DFT results

crystal, space group, functional, result
YPd8Ag2, C2/m, DFT-r2SCAN, avg. Bader vol. (Y) 12.8 Å³; avg. Bader vol. (Pd) 16.7 Å³; avg. Bader vol. (Ag) 15.6 Å³
orthorhombic BGSe, Pmn2₁, r²SCAN+rVV10, avg. Bader vol. (Ba) 29.8 Å³; avg. Bader vol. (Ga) 14.1 Å³; avg. Bader vol. (Se) 32.2 Å³
tetragonal CaGa₃Ir, I4mm, DFT-r2SCAN, avg. Bader vol. (Ca) 14.1 Å³; avg. Bader vol. (Ir) 27.1 Å³; avg. Bader vol. (Ga) 18.3 Å³
triclinic BaF₅Y, P1̄, DFT-r2SCAN, avg. Bader vol. (Ba) 22.8 Å³; avg. Bader vol. (Y) 11.8 Å³; avg. Bader vol. (F) 13.7 Å³
triclinic Br₈Cd₂CsIn, P1̄, r²SCAN+rVV10, avg. Bader vol. (Cs) 40.2 Å³; avg. Bader vol. (Cd) 18.9 Å³; avg. Bader vol. (In) 15.1 Å³; avg. Bader vol. (Br) 37.5 Å³
triclinic C₁₀H₁₂O₂S₄W, P1̄, r²SCAN+rVV10, avg. Bader vol. (W) 14.2 Å³; avg. Bader vol. (H) 6.6 Å³; avg. Bader vol. (C) 10.2 Å³; avg. Bader vol. (O) 19.9 Å³; avg. Bader vol. (S) 27.4 Å³
MgHg2Se3, Imm2, r²SCAN+rVV10, avg. Bader vol. (Mg) 6.9 Å³; avg. Bader vol. (Hg) 27.0 Å³; avg. Bader vol. (Se) 35.6 Å³
monoclinic AgI₈Np₂, C2/m, r²SCAN+rVV10, avg. Bader vol. (Ag) 20.1 Å³; avg. Bader vol. (Np) 22.6 Å³; avg. Bader vol. (I) 43.0 Å³
Sr3Au6Sn5, Pmmn, DFT-r2SCAN, avg. Bader vol. (Sr) 19.1 Å³; avg. Bader vol. (Au) 26.6 Å³; avg. Bader vol. (Sn) 24.7 Å³
monoclinic GdMoO₅, P2₁/c, DFT-r2SCAN, avg. Bader vol. (Gd) 14.3 Å³; avg. Bader vol. (Mo) 10.4 Å³; avg. Bader vol. (O) 15.6 Å³
monoclinic Ba₃Pd₃Pt, C2/m, DFT-r2SCAN, avg. Bader vol. (Ba) 28.4 Å³; avg. Bader vol. (Pd) 28.1 Å³; avg. Bader vol. (Pt) 28.4 Å³
monoclinic Mo₂Nb₅W₅, C2/m, DFT-r2SCAN, avg. Bader vol. (Nb) 14.7 Å³; avg. Bader vol. (W) 18.5 Å³; avg. Bader vol. (Mo) 16.6 Å³
BiRhCl6, C2, r²SCAN+rVV10, avg. Bader vol. (Bi) 20.5 Å³; avg. Bader vol. (Rh) 13.2 Å³; avg. Bader vol. (Cl) 29.4 Å³
orthorhombic GaMgPd₃, Cmcm, DFT-r2SCAN, avg. Bader vol. (Mg) 5.1 Å³; avg. Bader vol. (Pd) 18.7 Å³; avg. Bader vol. (Ga) 12.9 Å³
orthorhombic Ge₆Ho₄Zn₅, Cmc2₁, DFT-r2SCAN, avg. Bader vol. (Ho) 16.7 Å³; avg. Bader vol. (Zn) 15.6 Å³; avg. Bader vol. (Ge) 24.6 Å³
tetragonal Ni₂P₂Zr, I4/mmm, DFT-r2SCAN, avg. Bader vol. (Zr) 13.3 Å³; avg. Bader vol. (Ni) 10.6 Å³; avg. Bader vol. (P) 15.0 Å³